r2SCAN with HSE06 band edges run on C1 Cd1 N2 (#166), H_i defect, at the allowed chemical potentials that minimize its formation energy finished: formation energy for EF in the middle of the band gap = 1.80 eV
HSE06 + SOC run on C1 O5 Sr3 (#140), mobile electrons finished: Seebeck coefficient at 300 K and a carrier concentration of 1e+18 cm⁻³ = -724 μV/K, Seebeck coefficient at 300 K and a carrier concentration of 1e+19 cm⁻³ = -526 μV/K, Seebeck coefficient at 300 K and a carrier concentration of 1e+20 cm⁻³ = -329 μV/K, Seebeck coefficient at 300 K and a carrier concentration of 1e+21 cm⁻³ = -138 μV/K
PBEsol+DMFT at 600 K with a fixed double counting, paramagnetic run on Ti2Mn4Al3 (I4/mmm), double counting: fixed, bands: pbesol, kelvin: 600 finished: paramagnetic DMFT band gap = 0.0 eV, maximum persistent local magnetic moment along one axis in the paramagnetic state (DMFT) = 2.00 Bohr magnetons, maximum root-mean-square z component of the instantaneous local moment in DMFT = 2.69 Bohr magnetons
r2SCAN+rVV10 run on Na1 Np1 S4 U1 (#74) finished: volume per atom = 27.9 A^3/atom
r2SCAN with HSE06 band edges run on CsCa(N3)3·H2O (#2), F_O defect finished: zero-phonon line for hole capture in charge state 0 = 2.72 eV, classical hole capture barrier (q = 0) = 0.05 eV
r2SCAN+rVV10 shifted to the HSE06 gap run on CaAcPTe (R3m) finished: calculated absorption onset relative to the band gap = 0.56 eV, photon energy at which the direct absorption coefficient reaches 10 μm⁻¹ = 2.29 eV, linear absorption coefficient (direct transitions, 589 nm) = 0.00 per μm, ideal solar cell efficiency for a 0.5 μm thick absorber with direct absorption only = 13.5 %
r2SCAN meta-GGA run on Cs3NaOs2O9 (P63/mmc) finished: energy offset ΔE to the next same-spin valence band = 0.00 eV
r2SCAN with HSE06 band edges run on F6 Pd1 Zn1 (#148), H_i defect finished: donor level (1+/0) above Ev = 2.62 eV, donor level (1+/0) below Ec = 1.25 eV, acceptor level (0/1−) above Ev = 3.13 eV, acceptor level (0/1−) below Ec = 0.74 eV
r2SCAN meta-GGA run on Y3As2S (P-3m1) finished: interband part of Im ε(ω) at a photon energy of 0.5 eV = 0.69, interband part of Im ε(ω) at a photon energy of 0.75 eV = 0.35, interband part of Im ε(ω) at a photon energy of 1 eV = 0.22, interband part of Im ε(ω) at a photon energy of 1.25 eV = 0.17, interband part of Im ε(ω) at a photon energy of 1.5 eV = 0.15, interband part of Im ε(ω) at a photon energy of 2 eV = 3.4
r2SCAN+rVV10 run on Bi2 La4 S9 (#62) finished: occupation n_3p per S atom = 4.7, DOS-weighted average of E − E_VBM over occupied S 3p states = -2.11 eV
r2SCAN meta-GGA run on Be1 Ce2 Ni3 Si4 (#115) finished: EFG tensor eigenvalue Vzz for Be = -0.26 ×10²¹ V/m², Be-site field-gradient asymmetry parameter = 0.00, absolute value of eQV_zz/h at the beryllium nucleus = 0.335 MHz, Be NQR frequency ν_NQR (highest line) = 0.168 MHz
r2SCAN meta-GGA run on Be1 La3 S7 V1 (#173), at a temperature of 600 K finished: median mean free path of heat-carrying phonons = 15 nm, median speed of heat-carrying phonons = 2.3 km s⁻¹, median τ of heat-carrying phonons = 6.7 ps